Compound; Symmetry; System; Method; Remark; Result
GaAl2P3; Imm2; -; PBEsol; -; "lowest zone-center optical phonon frequency (negative if imaginary) 111.7 cm^-1; mean κ_lat (T = 300 K) 38.85 W/(m·K); lattice thermal conductivity (κ_xx + κ_yy + κ_zz)/3 at 300 K with one isotope per element 39.70 W/(m·K)"
Cs3BaI5; R-3c; -; r2SCAN; -; "mass density 3.82 g/cm³; energy relative to competing phases 68 meV/atom; cohesive energy (E_coh) 2.97 eV atom⁻¹"
Co2ClF3; R-3m; -; r2SCAN+U; -; formation energy -1.95 eV atom⁻¹
rock-salt LuS; Fm-3m; -; PBEsol; -; bulk modulus 113 GPa
HfSnS4; I-4; -; PET-OMAD-S (machine-learned potential); without LO-TO splitting; highest Γ-point phonon frequency 375 cm^-1
LiMg2TcN4; Pna21; -; HSE06; -; computed energy band gap 3.15 eV
CsCuMnF6; C2/c; -; r2SCAN+U; -; "mass density 4.32 g/cm³; energy relative to competing phases -7 meV/atom"
K2Cu2MnCdS4; P-4m2; (2,2) superlattice; optB86b-vdW+U; -; max. atomic spin moment m_s 4.472 Bohr magnetons